Simulation summary

Q: What does a photodiode's simulation (drift-diffusion, with HSE06's gap and AMSET on r2SCAN's bands) give for SnK$_2$As$_2$S$_6$ in P-3, #147?
A: The bandwidth (BW) as a photodiode is 1.38 GHz, the bandwidth × quantum efficiency is 1.38 GHz, the saturation current density J$_{sat}$ is 68.5 A/cm² and the quantum efficiency under 355 nm illumination is 100 %.